* tetragonal Cu3Pt4Sn (I4/mmm, #139): HSE06 hybrid DFT calculated band gap 0.0 eV
* monoclinic LaTe3Ti (C2/m, #12): HSE06 hybrid DFT calculated band gap 0.0 eV
* monoclinic Cr5RbS8 (C2/m, #12), biaxially strained by +1.5% in the (001) plane: AM05 calculated band gap 0.3 eV
* monoclinic AsBa4I2P (P2/m, #10): HSE06 hybrid DFT calculated band gap 1.8 eV
* Ta3VMoSe10 (R3m): r²SCAN+rVV10 calculated band gap 0.0 eV
* tetragonal Sn2SrY2 (P4/mbm, #127): HSE06 hybrid DFT calculated band gap 0.0 eV
* Ba5Sb2O9(O2) (C2/c): HSE06 hybrid DFT calculated band gap 4.6 eV
* monoclinic BiHfInSe (Cm, #8), spin-unpolarized: r²SCAN+rVV10 calculated band gap 0.0 eV
* tetragonal Nb2PtV (P4_2/mmc, #131), AFM, alternating (100) planes: DFT (PBEsol) calculated band gap 0.0 eV
* orthorhombic OSbSnSr4 (Cmcm, #63): HSE06 hybrid DFT calculated band gap 0.0 eV
* monoclinic ClDyO3Sn (C2/m, #12): HSE06 hybrid DFT (remark: 4f levels left out) calculated band gap 5.0 eV
* orthorhombic MnNi4Pt (Cmmm, #65), -0.75% strain applied along the [100] axis: HSE06 hybrid DFT calculated band gap 0.0 eV